Calculations on SnSi4O9 (#5) with DFT-r2SCAN yield a lowest ω_opt(Γ) (< 0 if imaginary) of 70.42 cm^-1, a mean high-frequency relative permittivity of 3.309 and a mean long-wavelength refractive index of 1.819.